Calculated properties

crystal	space group	method	result
Mg2Hg2Se3S	Pm	DFT (r2SCAN)	conventional cell volume 215.4 Å³; number of atoms in the cell 8; volume per atom 26.93 Å³
SrBiO3	C2/m	DFT (LDA)	conventional cell volume (20 atoms) 308.5 Å³; volume per atom 15.43 Å³
NbZr3Si4	Pmmm	DFT-PBEsol	conventional cell volume 138.8 Å³; number of atoms in the cell 8
Cs5CrS4	P4_2/nmc	DFT-PBE	conventional cell volume (Z = 2) 834.6 Å³
BaSrMg2Co2Ga4	P4/mmm	DFT-PBEsol	conventional cell volume 206.4 Å³; number of atoms in the cell 10
TiS	P63/mmc	DFT-PBE	conventional cell volume 59.53 Å³; number of formula units Z 2
RuGe	Pm-3m	DFT (r2SCAN)	conventional cell volume 27.26 Å³; number of atoms in the cell 2; volume per atom 13.63 Å³
KInSbH	R3m	DFT (r2SCAN)	conventional cell volume (hexagonal axes, Z = 3) 351.6 Å³
anatase TiO2	I41/amd	rev-vdW-DF2	conventional cell volume (Z = 4) 138.6 Å³
Hg7BeSe8	F-43m	r²SCAN+rVV10	conventional cell volume 1744 Å³; number of formula units Z 4
Pr4InTe3	Pm-3m	r²SCAN+rVV10	conventional cell volume 262.2 Å³; number of formula units Z 1; volume per atom 32.78 Å³
KNaSn2Br6	R3	DFT (r2SCAN)	conventional cell volume (hexagonal axes) 1107 Å³; number of atoms in the cell 30
InGe7	P-43m	DFT (r2SCAN)	conventional cell volume 195.4 Å³; number of formula units Z 1
In8As3Sb5	Cm	PET-MAD-S 1.6+D3(BJ) (machine-learned potential)	conventional cell volume 1020 Å³; number of formula units Z 2; volume per atom 31.87 Å³
niobium gallium carbide MAX phase	P6_3/mmc	DFT (r2SCAN)	conventional cell volume 115.6 Å³; number of formula units Z 2
Li2Mn2Al3	I4/mmm	DFT (r2SCAN)	conventional cell volume 210.8 Å³; number of formula units Z 2
Zr7Pd16Ga8Pb	Fm-3m	DFT (r2SCAN)	conventional cell volume (Z = 4) 2138 Å³
TaAg2	Immm	DFT (r2SCAN)	conventional cell volume (6 atoms) 102.4 Å³; volume per atom 17.06 Å³
Be2C3	Pnnm	DFT (r2SCAN)	conventional cell volume 82.25 Å³; number of formula units Z 2
BaNiSn2Bi	I4mm	DFT (r2SCAN)	conventional cell volume 268.9 Å³; number of formula units Z 2
Na2Cu3O4	C2/m	hybrid DFT (HSE06)	conventional cell volume 200.0 Å³; number of atoms in the cell 18
U2Tc	Cmmm	DFT (r2SCAN)	conventional cell volume (Z = 4) 225.1 Å³
Zr5Pb3	P6_3/mcm	PET-OMATPES (a learned potential that was trained on r²SCAN), at its own relaxed structure and not DFT's	conventional cell volume (16 atoms) 378.7 Å³
InB5N6	P31m	PET-MAD-S 1.6 (machine-learned potential)	conventional cell volume 85.36 Å³; number of atoms in the cell 12; volume per atom 7.113 Å³
Na2NiO2	I4/mmm	r²SCAN+U	conventional cell volume 139.0 Å³; number of atoms in the cell 10
CsIn2ClBr2	I4/mmm	DFT-PBEsol	conventional cell volume 438.3 Å³; number of atoms in the cell 12; volume per atom 36.53 Å³
Ba2ZrSnO6	P4/mmm	MACE-MPA-0 (machine-learned potential)	conventional cell volume 150.4 Å³; number of formula units Z 1; volume per atom 15.04 Å³
B2 strontium monotelluride	-	DFT-PBEsol	conventional cell volume (2 atoms) 65.03 Å³
W4Ir2PtAg	Pmm2	PET-MAD-S 1.6 (machine-learned potential)	conventional cell volume (8 atoms) 121.9 Å³
indium monobromide (InBr)	Cmcm	SCAN	conventional cell volume (8 atoms) 260.2 Å³
La4B2O2N3	Cm	SevenNet-l3i5 (machine-learned potential)	conventional cell volume (Z = 2) 325.0 Å³
YSc2InN4	Cmmm	WC	conventional cell volume 197.1 Å³; number of formula units Z 2